1. tetragonal BaAl3Si in P4/nmm: r2SCAN unit cell volume (10 atoms) 225.1 Å³
2. monoclinic LiCrF4 in P2/c: r²SCAN+U unit cell volume 125.3 Å³, number of atoms in the cell 12, volume per atom 10.44 Å³
3. cubic Rb2TiF6 in Fm-3m: PET-MAD-S 1.6 (machine-learned potential) unit cell volume 625.8 Å³, number of formula units Z 4
4. orthorhombic VZrTi2N2 in Amm2: r2SCAN unit cell volume (12 atoms) 152.8 Å³
5. SrHfSn2O6 in F-43m: HSE06 unit cell volume 545.1 Å³, number of formula units Z 4, volume per atom 13.63 Å³
6. Li6SbPTe8 in Amm2: PBE unit cell volume (Z = 2) 936.7 Å³, volume per atom 29.27 Å³
7. tetragonal Cu2CdGeTe4 in I-4: PBEsol unit cell volume 449.2 Å³, number of formula units Z 2
8. monoclinic FeNiSb6 in C2/m: r2SCAN unit cell volume (32 atoms) 753.0 Å³, volume per atom 23.53 Å³